Calculations on orthorhombic LaAu (Pnma) with r2SCAN yield a rms displacement at 298 K (La, a) of 0.106 Å, a rms displacement at 298 K (La, b) of 0.104 Å, a rms displacement at 298 K (La, c) of 0.107 Å, a rms displacement at 298 K (Au, a) of 0.119 Å, a rms displacement at 298 K (Au, b) of 0.103 Å and a rms displacement at 298 K (Au, c) of 0.113 Å.
With r2SCAN+rVV10, we obtain for orthorhombic TlTeF5 (Pnma) a rms displacement at 298 K (Tl, a) of 0.172 Å, a rms displacement at 298 K (Tl, b) of 0.154 Å, a rms displacement at 298 K (Tl, c) of 0.160 Å, a rms displacement at 298 K (Te, a) of 0.141 Å, a rms displacement at 298 K (Te, b) of 0.136 Å and a rms displacement at 298 K (Te, c) of 0.144 Å.
With r2SCAN+U, we obtain for BaMn(CO3)F2 (P63/m) a rms displacement at 298 K (O, c) of 0.131 Å, a rms displacement at 298 K (O, perpendicular to c) of 0.102 Å, a rms displacement at 298 K (F, c) of 0.101 Å and a rms displacement at 298 K (F, perpendicular to c) of 0.142 Å.
With r2SCAN, we obtain for tetragonal Gd2ReO5 (P4/n) a rms displacement at 298 K (Gd, c) of 0.068 Å, a rms displacement at 298 K (Gd, perpendicular to c) of 0.068 Å, a rms displacement at 298 K (Re, c) of 0.054 Å, a rms displacement at 298 K (Re, perpendicular to c) of 0.061 Å, a rms displacement at 298 K (O, c) of 0.087 Å and a rms displacement at 298 K (O, perpendicular to c) of 0.078 Å.
Calculations on Th2O(PO4)2 (Cmce) with r2SCAN yield a rms displacement at 298 K (Th, a) of 0.075 Å, a rms displacement at 298 K (Th, b) of 0.066 Å, a rms displacement at 298 K (Th, c) of 0.070 Å, a rms displacement at 298 K (P, a) of 0.082 Å, a rms displacement at 298 K (P, b) of 0.072 Å and a rms displacement at 298 K (P, c) of 0.069 Å.
Calculations on Zr5Pb3O (P63/mcm) with r2SCAN yield a rms displacement at 298 K (Zr, c) of 0.087 Å, a rms displacement at 298 K (Zr, perpendicular to c) of 0.077 Å, a rms displacement at 298 K (Pb, c) of 0.081 Å, a rms displacement at 298 K (Pb, perpendicular to c) of 0.070 Å, a rms displacement at 298 K (O, c) of 0.097 Å and a rms displacement at 298 K (O, perpendicular to c) of 0.110 Å.
With r2SCAN, we obtain for orthorhombic BiRh3O6 (Cmmm) a rms displacement at 298 K (O, a) of 0.066 Å, a rms displacement at 298 K (O, b) of 0.067 Å and a rms displacement at 298 K (O, c) of 0.072 Å.
Calculations on Ca3BiO6 (R-3) with r2SCAN yield a rms displacement at 298 K (Ca, c) of 0.095 Å, a rms displacement at 298 K (Ca, perpendicular to c) of 0.087 Å, a rms displacement at 298 K (Bi, c) of 0.081 Å, a rms displacement at 298 K (Bi, perpendicular to c) of 0.077 Å, a rms displacement at 298 K (O, c) of 0.104 Å and a rms displacement at 298 K (O, perpendicular to c) of 0.095 Å.
Calculations on orthorhombic La3AlS6 (Cmc2_1) with r2SCAN+rVV10 yield a rms displacement at 298 K (La, a) of 0.091 Å, a rms displacement at 298 K (La, b) of 0.094 Å, a rms displacement at 298 K (La, c) of 0.091 Å, a rms displacement at 298 K (Al, a) of 0.101 Å, a rms displacement at 298 K (Al, b) of 0.092 Å and a rms displacement at 298 K (Al, c) of 0.087 Å.
With r2SCAN, we obtain for orthorhombic SrDy2O4 (Pnma) a rms displacement at 298 K (O, a) of 0.087 Å, a rms displacement at 298 K (O, b) of 0.074 Å and a rms displacement at 298 K (O, c) of 0.081 Å.
Calculations on orthorhombic BaBiO2I (Cmcm) with r2SCAN yield a rms displacement at 298 K (Ba, a) of 0.100 Å, a rms displacement at 298 K (Ba, b) of 0.113 Å, a rms displacement at 298 K (Ba, c) of 0.099 Å, a rms displacement at 298 K (Bi, a) of 0.100 Å, a rms displacement at 298 K (Bi, b) of 0.105 Å and a rms displacement at 298 K (Bi, c) of 0.085 Å.